NiFeTe<sub>2</sub> (space group P-4m2, tetragonal); r²SCAN+rVV10; magnitude of the Ni spin magnetic moment with spin-orbit coupling: 0.00 Bohr magnetons; magnitude of the Fe spin magnetic moment with spin-orbit coupling: 3.03 Bohr magnetons; net spin magnetisation including spin-orbit coupling: 0.00 μB per formula unit
WTeSe (space group P-6m2); r²SCAN+rVV10; W–Se nearest-neighbor distance: 2.56 angstrom; W–Te nearest-neighbor distance: 2.70 angstrom
NaPaAs<sub>2</sub> (space group R-3m, rhombohedral); r²SCAN+rVV10 shifted to the HSE06 gap; refractive index perpendicular to the c axis at 589 nm: 5.97; refractive index n<sub>c</sub> at 589 nm: 3.54
BaSm<sub>2</sub>Ti<sub>4</sub>O<sub>12</sub> (space group Pm, monoclinic); DFT (PBEsol); length of lattice vector a: 12.135 angstrom; lattice constant b: 7.588 angstrom; cell parameter along the c axis: 22.315 angstrom; interaxial angle β: 90.35 °
3C-SiC (space group F-43m), Al on Si's site next to C on Si's site; hybrid DFT (HSE06); charge-state transition level (+/0) referenced to the VBM: 0.03 eV; donor ionization energy (+/0): 2.20 eV; acceptor ionization energy (0/-): 0.46 eV; charge-state transition level (0/-) under the CBM: 1.77 eV
AuGaO<sub>2</sub> (space group P6<sub>3</sub>/mmc, hexagonal); MACE-MPA-0 (machine-learned potential); average volume per atom: 12.6 Å³/atom
Ti2Ni2PtCuAl2 (space group P-4m2); DFT (r2SCAN); density of electronic states at ε<sub>F</sub>: 0.57 per eV per atom
PdCuAuIn (space group F-43m); DFT (r2SCAN); interband part of Im ε(ω) at a photon energy of 3 eV: 5.1; interband part of Im ε(ω) at a photon energy of 5 eV: 5.3
MoIr<sub>7</sub> (space group Fm-3m, cubic); SevenNet-0 (machine-learned potential); bulk modulus K: 322 GPa
Ta(110) contact to AlN(10-10); r²SCAN+rVV10 with HSE06 band edges (remark: this method failed a lab check: a barrier's change between two metals on one substrate); electron injection barrier: 2.56 eV; hole injection barrier: 3.08 eV
LuS(100) grown on XeIF<sub>7</sub>(001); r²SCAN+rVV10; shortest film–substrate distance: 1.90 angstrom; interface dipole Δ: -4.44 eV
CoRh<sub>3</sub>Ga<sub>2</sub> (space group P4/mmm, tetragonal); DFT (r2SCAN); abs. cross section per particle volume (small sphere in water, 400–700 nm): 12 μm²/μm³; abs. cross section per particle volume (small sphere in water, 700–1350 nm): 5.7 μm²/μm³